Calculated properties

Mg2Sc6O [No. 225] | HSE | conventional cell volume 754.7 Å³ | number of atoms in the cell 36 | volume per atom 20.96 Å³
PtCo2Cu2Al5 [No. 12] | GGA-PBEsol | cell volume V 268.8 Å³ | number of formula units Z 2
NbAu3 [P4/mmm] | HSE | volume of the conventional unit cell 69.65 Å³ | number of atoms in the cell 4
BaMg3Ge8O20 [No. 6] | GGA-PBEsol | unit cell volume (32 atoms) 342.9 Å³ | volume per atom 10.72 Å³
CaIrRuSn2 [No. 119] | LDA | unit cell volume 210.5 Å³ | number of atoms in the cell 10
ZrTe2 [No. 205] | rVV10 | unit-cell volume 373.6 Å³ | number of atoms in the cell 12
K4PdPtH4 [No. 65] | PET-MAD-S 1.6 (machine-learned potential) | unit-cell volume 404.9 Å³ | number of atoms in the cell 20
RaSrHg [No. 107] | r²SCAN | volume of the unit cell 264.2 Å³ | number of atoms in the cell 6
NiCu2Zn [P4/mmm] | GGA-PBEsol | conventional cell volume 45.75 Å³ | number of formula units Z 1
HfP2 [No. 62] | r²SCAN | unit cell volume (Z = 4) 196.8 Å³
CeScSb [No. 139] | r²SCAN | cell volume V (Z = 4) 339.5 Å³
VCr5Ir6 [No. 71] | r²SCAN | unit-cell volume (24 atoms) 327.4 Å³ | volume per atom 13.64 Å³
1T-Nb2CS2 [P-3m1] | r²SCAN+rVV10 | unit cell volume (5 atoms) 80.45 Å³
Rb3GaCl6 [No. 36] | r²SCAN+rVV10 | cell volume 1280 Å³ | number of atoms in the cell 40 | volume per atom 32.00 Å³
CsGaF4 [Pmmn] | GGA-PBEsol | cell volume V (Z = 4) 381.4 Å³
TiVW2 [No. 225] | r²SCAN | volume of the conventional unit cell (Z = 4) 241.3 Å³ | volume per atom 15.08 Å³